Simulation summary

BaSeS3 (Pnma)
functional: r²SCAN + spin-orbit coupling
valence-band spin-splitting energy: 0.00 meV
valence-band spin-splitting coefficient α: 0.00 eV Å
CB spin splitting: 0.00 meV
linear spin-splitting coefficient of the conduction band: 0.00 eV Å

IrV (P21/m, no. 11), on the lattice of NbIr
functional: HSE06 hybrid DFT
computed bandgap energy: 0.0 eV

TaCuO3 (Pnma, no. 62), mobile electrons
functional: HSE06 + spin-orbit coupling
max. power factor/τ (T = 300 K): 31 ×10¹⁰ W/(m K² s)
max. power factor/τ (T = 600 K): 70 ×10¹⁰ W/(m K² s)
max. power factor/τ (T = 900 K): 100 ×10¹⁰ W/(m K² s)

Co3MoW2 (Pmm2, no. 25), at 3 GPa
functional: r2SCAN meta-GGA
longest center-to-vertex distance in the Mo coordination polyhedron: 2.917 Å
volumetric change: -1.027 %

PtPdAgB (R3m), (11-20) surface, 6.1 Å film
functional: r2SCAN meta-GGA
surface formation energy: 1.4 J/m²

Sc3TiRu4 (P4/mmm)
functional: r2SCAN meta-GGA
bulk resistivity times mean free path along the axis where the product is largest: 9.81 ×10⁻¹⁶ Ω m²

SnSi5 (Fmm2, no. 42)
functional: MACE-MPA-0 (machine-learned potential)
mean atomic volume: 24 Å³/atom

Hf2ZrSnSe8 (P3m1)
functional: r²SCAN+D3(BJ)
minimum optical phonon frequency ω_min at the Γ point (imaginary modes negative): 14.92 cm⁻¹

CaAgSb (P63mc), (11-20) surface, ending in CaAgSb over CaAgSb
functional: r²SCAN+rVV10
computed E_g,surf: 0.36 eV

MgBa2P2 (Cmc21, no. 36), mobile holes (h⁺)
functional: HSE06 + spin-orbit coupling
max. power factor/τ (T = 300 K): 7.2 ×10¹⁰ W/(m K² s)
max. power factor/τ (T = 600 K): 19 ×10¹⁰ W/(m K² s)
max. power factor/τ (T = 900 K): 28 ×10¹⁰ W/(m K² s)

Ba4AgBi3O12 (Im-3m)
functional: r2SCAN meta-GGA
solar absorptance of an opaque sample: 76 %
fraction of daylight transmitted by a 10-nm-thick film: 69 %
⟨ε_2^inter⟩ (800–2500 nm): 7.7

BaBS3 (P21/c, no. 14)
functional: r²SCAN+rVV10
density ρ: 2.95 g/cm³
decomposition energy (negative if stable): 94 meV per atom
E_coh per atom: 4.78 eV/atom

AuAgTe4 (P2/c, no. 13), (010) surface plane
functional: RPBE
remark: relaxed again to a volume 9% larger than its try's
RPBE-calculated adsorption energy E_ads for OH: 1.21 eV
RPBE-calculated adsorption energy E_ads for OOH: 4.52 eV
RPBE adsorption energy difference (OH minus OOH): -3.312 eV

YAgRb2F6 (Fm-3m, no. 225)
functional: r2SCAN meta-GGA
ΔH_f: -3.2 eV/atom

IrNaO3 (Cmcm, no. 63), Mössbauer signal from 193Ir nuclei
functional: r2SCAN meta-GGA
isomer shift at Ir nuclei with respect to a metallic Ir absorber: 0.04 mm/s

LiIn2NpCl6 (C2/m)
functional: r²SCAN+U
E_VBM − E_VBM(opposite spin): 1.04 eV
opposite-spin conduction band edge above the CBM: 0.03 eV

Zn2Mg2SiGeO8 (Cm, no. 8), at 12 GPa
functional: DFT (PBEsol)
directional harmonic mean hole mass ⟨1/m_h*⟩⁻¹: 1.687 m₀

LaNiZn (Pnma)
functional: r2SCAN meta-GGA
per-atom electron population of the occupied Zn(3d) states: 9.9
zinc 3d band centre (filled states only, Fermi level at zero): -7.18 eV

InLaTe2 (R3m, no. 160)
functional: r²SCAN+rVV10
ΔH_f: -1.2 eV/atom

thallium(III) selenide (C2/c, no. 15)
functional: r²SCAN + spin-orbit coupling
remark: The undoped crystal's own electrons and holes change the coefficient by 10 μV/K or more up to 10¹⁸ per cm³ at 600 K and up to 10¹⁹ at 900 K, and the second set's often at heavier doping and lower temperature too. Those values, of which some even have their sign reversed, hang on the gap, and on giving electrons and holes the same relaxation time. r2SCAN usually makes a gap too narrow. HSE06 gives these bands a gap of 0.97 eV
σ/τ at zero doping and T = 600 K: 0.0079 ×10¹⁸ per Ω m s
σ/τ at zero doping and T = 900 K: 0.17 ×10¹⁸ per Ω m s

a-Sb7Se27Si11Te55
functional: r²SCAN+rVV10
remark: a learned potential made the glass
density ρ: 4.988 g/cm³
Young's modulus: 16.455 GPa
CN_avg: 2.423
mean bond length ⟨d⟩: 2.620 Å
formation energy per atom: -0.062 eV/atom

Al3Pt4MgSr2 (P-4m2, no. 115)
functional: r2SCAN meta-GGA
CIELAB lightness: 85
a* value: -4
b* coordinate in CIELAB colour space: 9
CIELAB chroma: 10

AlGa3In4Sr2 (P-4m2, no. 115)
functional: r2SCAN meta-GGA
PDOS(E_F) of strontium 4d orbitals per eV per atom of Sr: 0.14
PDOS(E_F) of indium 5s orbitals per eV per atom of In: 0.051
PDOS(E_F) of indium 5p orbitals per eV per atom of In: 0.15
PDOS(E_F) of gallium 4s orbitals per eV per atom of Ga: 0.033
PDOS(E_F) of gallium 4p orbitals per eV per atom of Ga: 0.17
PDOS(E_F) of aluminum 3p orbitals per eV per atom of Al: 0.12

hafnium germanate (I41/amd, no. 141)
functional: r2SCAN meta-GGA
compression modulus: 222 GPa
measured: HfGeO4 (I41/a): bulk modulus 242 GPa

DyLiRb2Cl6 (P21/c, no. 14)
functional: r²SCAN+rVV10
remark: 4f levels left out
distance to the convex hull: 0.0 meV per atom
density ρ: 3.43 g/cm³

orthorhombic TiGd2O5
functional: r2SCAN meta-GGA
compression modulus: 134 GPa

GaVTa (Imma, no. 74), -0.5% biaxial strain in the (100) plane
functional: DFT (PBEsol)
average DOS within approximately ±0.2 eV of the Fermi level: 0.725 states/eV per atom
energy difference ΔE with respect to the unstrained lattice: 0.823 meV per atom
average in-plane normal stress (+ tensile, − compressive): -1.706 GPa

Ac2Ge2O7 (P1, no. 1)
functional: r2SCAN meta-GGA
avg. Bader vol. (Ac): 21.4 Å^3
avg. Bader vol. (Ge): 8.1 Å^3
avg. Bader vol. (O): 15.7 Å^3

CuMnSc2Si4 (Amm2, no. 38)
functional: CHGNet 0.3.0 (machine-learned potential)
mean atomic volume: 15 Å³/atom

Cu(111)/fluorite-type CoSi2(110) stack
functional: r²SCAN+rVV10
work of separation (WoS): 3.29 J/m²
work of adhesion (limited to the metal's work of cohesion): 3.29 J/m²
angle of contact: 39 degrees
interlayer distance at the interface: 1.99 Å

Pt6CoV (P4/mmm, no. 123)
functional: r2SCAN meta-GGA
G: 108 GPa
Young's modulus: 284 GPa
Poisson's coefficient ν: 0.31
density ρ: 18.2 g/cm³
bulk modulus: 252 GPa
universal anisotropy: 0.32

CaBAsO5 (P3121)
functional: HSE06 hybrid DFT
a-axis lattice constant: 6.833 Å
unit-cell edge length c: 6.903 Å
density ρ: 3.673 g/cm³
average nearest-neighbor distance ⟨d_NN⟩: 1.649 Å
measured: CaBAsO5 (hexagonal): density 3.7 g/cm³